DFT results

monoclinic sodium mercury fluoride Na₃Hg₂F₈ (space group C2/m) by DFT (r2SCAN) => distance to the convex hull 50 meV atom⁻¹, atomization energy per atom 2.97 eV/atom, Fermi-level density of states 0.41 per eV per atom, unrenormalized Sommerfeld coefficient γ0 12.6 mJ/(mol K²), calculated density 5.55 g cm⁻³, spin-orbit-corrected formation energy per atom -2.110 eV/atom
tetragonal NpOSe (space group P4/nmm) by DFT (r2SCAN) => distance to the convex hull 0.0 meV atom⁻¹, atomization energy per atom 5.99 eV/atom, Fermi-level density of states 0.06 per eV per atom, unrenormalized Sommerfeld coefficient γ0 0.42 mJ/(mol K²), calculated density 10.38 g cm⁻³, spin-orbit-corrected formation energy per atom -2.733 eV/atom
orthorhombic tantalum hafnium vanadium nitride TaHfV₂N₄ (space group Pmm2) by PBEsol+DMFT => linear specific heat coefficient γ 14.320 mJ/(mol K²)
Ru2Co3Ni (space group P3m1), (11-20) surface, 3.9 Å film by PBEsol+DMFT => linear specific heat coefficient γ 184.08 mJ/(mol K²)
tetragonal ZrTi₂Cu intermetallic (space group P4/mmm) by DFT (r2SCAN) => distance to the convex hull 89 meV atom⁻¹, atomization energy per atom 4.74 eV/atom, Fermi-level density of states 0.85 per eV per atom, unrenormalized Sommerfeld coefficient γ0 8.00 mJ/(mol K²), calculated density 6.05 g cm⁻³
orthorhombic potassium beryllium phosphate (KBePO4) (space group Pna2₁) by DFT (r2SCAN) => vibrational entropy S_vib at T = 50 K 9.1 J/(mol K), vibrational entropy S_vib at T = 100 K 32.9 J/(mol K), vibrational entropy S_vib at T = 200 K 78.4 J/(mol K), vibrational entropy S_vib at T = 298 K 116.9 J/(mol K), vibrational entropy S_vib at T = 600 K 208.6 J/(mol K), vibrational entropy S_vib at T = 1000 K 289.1 J/(mol K)
orthorhombic Co₅Al intermetallic (space group Amm2) by PBEsol+DMFT => linear specific heat coefficient γ 73.44 mJ/(mol K²)
orthorhombic Ba₆IrPd₂ intermetallic (space group Pnnm) by DFT (r2SCAN) => distance to the convex hull 17 meV atom⁻¹, atomization energy per atom 3.43 eV/atom, Fermi-level density of states 0.64 per eV per atom, unrenormalized Sommerfeld coefficient γ0 13.59 mJ/(mol K²), calculated density 5.13 g cm⁻³, spin-orbit-corrected formation energy per atom -0.354 eV/atom